| formula | symmetry | method | result | expt. |
|---|---|---|---|---|
| FrAs4O6Cl | P6/mmm, #191 | r²SCAN+rVV10 shifted to the HSE06 gap | refractive index perpendicular to the c axis at 589 nm 1.97; refractive index along the c axis at 589 nm 1.84 | - |
| TlSrTaS4 | P21/m | r²SCAN+rVV10 shifted to the HSE06 gap | refractive index along the b axis at 589 nm 2.46; n at 589 nm along the indicatrix axis 10° from the crystallographic c axis 2.47; RI at 589 nm (almost normal to the bc plane) 2.48 | - |
| C16H19BrN2O2 | P21 | r²SCAN+rVV10 shifted to the HSE06 gap | refractive index along the b axis at 589 nm 1.67; n at 589 nm along the indicatrix axis 9° from the crystallographic c axis 1.77; RI at 589 nm (almost normal to the bc plane) 1.81 | - |
| TlCuNpS3 | Cmcm, #63 | r²SCAN shifted to the HSE06 gap | RI at 589 nm (along a) 3.51; refractive index along the b axis at 589 nm 2.75; refractive index along the c axis at 589 nm 3.44 | - |
| SrH2Cl2 | C2/m, #12 | r²SCAN+rVV10 shifted to the HSE06 gap | refractive index (589 nm, nearly ⊥ ab plane) 1.54; refractive index along the b axis at 589 nm 1.59; real part of the refractive index at 589 nm with the electric field 5° off the a axis 1.61 | - |
| AsI3 | P-31m, #162 | r²SCAN shifted to the HSE06 gap + spin-orbit coupling | refractive index perpendicular to the c axis at 589 nm 3.94; refractive index along the c axis at 589 nm 3.39 | AsI3 (D0_5 type, R-3): refractive index 2.59 (single crystal, in the basal plane); AsI3 (hexagonal, R-3): refractive index 2.23 (at 589 nm, along c, approximate) |
| RbPH2Cl8 | P-1, #2 | r²SCAN+rVV10 shifted to the HSE06 gap | real part of the refractive index at 589 nm with the electric field 41° off the a axis 1.76; refractive index n at 29° from [010] (λ = 589 nm) 1.77; n at 589 nm along the indicatrix axis 25° from the crystallographic c axis 1.82 | - |
| Ag9AlS6 | P1, #1 | r²SCAN shifted to the HSE06 gap | real part of the refractive index at 589 nm with the electric field 55° off the a axis 2.98; refractive index n at 65° from [010] (λ = 589 nm) 3.01; refractive index n at 26° from [010] (λ = 589 nm) 3.10 | - |
| CdH2SeBr2 | Cmc2_1, #36 | r²SCAN+rVV10 shifted to the HSE06 gap | RI at 589 nm (along a) 2.02; refractive index along the b axis at 589 nm 1.98; refractive index along the c axis at 589 nm 2.07 | - |
| Rb2PdH4 | P42/mnm | r²SCAN shifted to the HSE06 gap | refractive index perpendicular to the c axis at 589 nm 1.74; refractive index along the c axis at 589 nm 1.76 | - |
| BeMoN2 | P6_3mc, #186 | r²SCAN shifted to the HSE06 gap | refractive index perpendicular to the c axis at 589 nm 3.78; refractive index along the c axis at 589 nm 2.98 | - |
| UOCl4 | I4/m | r²SCAN+rVV10 shifted to the HSE06 gap | refractive index perpendicular to the c axis at 589 nm 2.22; refractive index along the c axis at 589 nm 2.02 | - |
| CuAl5Se8 | P-42m | r²SCAN shifted to the HSE06 gap | refractive index perpendicular to the c axis at 589 nm 2.51; refractive index along the c axis at 589 nm 2.59 | - |
| AcCoH6 | R-3m | r²SCAN shifted to the HSE06 gap | refractive index perpendicular to the c axis at 589 nm 2.32; refractive index along the c axis at 589 nm 2.35 | - |
| Li2FeAlO4 | Pc | r²SCAN+U shifted to the HSE06 gap | refractive index (589 nm, nearly ⊥ ab plane) 1.76; refractive index along the b axis at 589 nm 1.78; real part of the refractive index at 589 nm with the electric field 3° off the a axis 1.78 | - |
| Sc2Cr4Ga3N3 | C2/c, #15 | r²SCAN shifted to the HSE06 gap | refractive index at 589 nm normal to the ab plane 3.06; refractive index along the b axis at 589 nm 3.85; RI at 589 nm (along a) 4.12 | - |